Calculated properties

DFT-r2SCAN run on HfTi2NiPd3As4 (space group Pm) finished: 11 component of the elastic stiffness tensor in Voigt notation = 192 GPa, 12 component of the elastic stiffness tensor in Voigt notation = 110 GPa, 13 component of the elastic stiffness tensor in Voigt notation = 91.4 GPa, 22 component of the elastic stiffness tensor in Voigt notation = 200 GPa, 23 component of the elastic stiffness tensor in Voigt notation = 114 GPa, 33 component of the elastic stiffness tensor in Voigt notation = 258 GPa
DFT-r2SCAN run on KB21H18 (space group C2) finished: 46 component of the elastic stiffness tensor in Voigt notation = 1.5 GPa
DFT-r2SCAN run on Ti4Mo5 (space group C2/m) finished: 44 component of the elastic stiffness tensor in Voigt notation = 23.9 GPa, 55 component of the elastic stiffness tensor in Voigt notation = 62.7 GPa, 66 component of the elastic stiffness tensor in Voigt notation = 83.1 GPa, 15 component of the elastic stiffness tensor in Voigt notation = -3.5 GPa, 25 component of the elastic stiffness tensor in Voigt notation = 27.2 GPa, 35 component of the elastic stiffness tensor in Voigt notation = -25.6 GPa
DFT-r2SCAN run on K2ZnP2O7 (space group P42/mnm) finished: 11 component of the elastic stiffness tensor in Voigt notation = 104 GPa, 12 component of the elastic stiffness tensor in Voigt notation = 45.5 GPa, 13 component of the elastic stiffness tensor in Voigt notation = 25.4 GPa, 33 component of the elastic stiffness tensor in Voigt notation = 78.9 GPa, 44 component of the elastic stiffness tensor in Voigt notation = 22.8 GPa, 66 component of the elastic stiffness tensor in Voigt notation = 37.1 GPa
DFT-r2SCAN run on lanthanum zirconium oxide La4Zr3O12 (space group P-1) finished: 44 component of the elastic stiffness tensor in Voigt notation = 70.6 GPa, 55 component of the elastic stiffness tensor in Voigt notation = 65.4 GPa, 66 component of the elastic stiffness tensor in Voigt notation = 84.0 GPa, 14 component of the elastic stiffness tensor in Voigt notation = -1.5 GPa, 15 component of the elastic stiffness tensor in Voigt notation = -0.4 GPa, 16 component of the elastic stiffness tensor in Voigt notation = -2.1 GPa
r2SCAN+rVV10 run on BiN2F5 (space group Immm) finished: 11 component of the elastic stiffness tensor in Voigt notation = 150 GPa, 12 component of the elastic stiffness tensor in Voigt notation = 5.0 GPa, 13 component of the elastic stiffness tensor in Voigt notation = 6.3 GPa, 22 component of the elastic stiffness tensor in Voigt notation = 13.9 GPa, 23 component of the elastic stiffness tensor in Voigt notation = 3.3 GPa, 33 component of the elastic stiffness tensor in Voigt notation = 18.0 GPa
DFT-r2SCAN run on IrZn intermetallic (space group C2/m) finished: 11 component of the elastic stiffness tensor in Voigt notation = 333 GPa, 12 component of the elastic stiffness tensor in Voigt notation = 140 GPa, 13 component of the elastic stiffness tensor in Voigt notation = 162 GPa, 22 component of the elastic stiffness tensor in Voigt notation = 388 GPa, 23 component of the elastic stiffness tensor in Voigt notation = 148 GPa, 33 component of the elastic stiffness tensor in Voigt notation = 319 GPa
DFT-r2SCAN run on copper platinum oxide Cu4PtO5 (space group P2/m) finished: 46 component of the elastic stiffness tensor in Voigt notation = -9.9 GPa
DFT-r2SCAN run on yttrium tungsten silicide Y2W3Si4 (space group P21/c) finished: 46 component of the elastic stiffness tensor in Voigt notation = -1.2 GPa
DFT-r2SCAN run on bismuth manganese sulfide Bi4MnS7 (space group C2/m) finished: 46 component of the elastic stiffness tensor in Voigt notation = 1.3 GPa
DFT-r2SCAN run on silver rhodium fluoride AgRh2F11 (space group I4/mcm) finished: 11 component of the elastic stiffness tensor in Voigt notation = 70.4 GPa, 12 component of the elastic stiffness tensor in Voigt notation = 38.7 GPa, 13 component of the elastic stiffness tensor in Voigt notation = 19.5 GPa, 33 component of the elastic stiffness tensor in Voigt notation = 56.7 GPa, 44 component of the elastic stiffness tensor in Voigt notation = 2.2 GPa, 66 component of the elastic stiffness tensor in Voigt notation = 27.6 GPa
DFT-r2SCAN run on Ga(SO4)F (space group C2/c) finished: 11 component of the elastic stiffness tensor in Voigt notation = 230 GPa, 12 component of the elastic stiffness tensor in Voigt notation = 46.7 GPa, 13 component of the elastic stiffness tensor in Voigt notation = 83.2 GPa, 22 component of the elastic stiffness tensor in Voigt notation = 84.5 GPa, 23 component of the elastic stiffness tensor in Voigt notation = 30.1 GPa, 33 component of the elastic stiffness tensor in Voigt notation = 184 GPa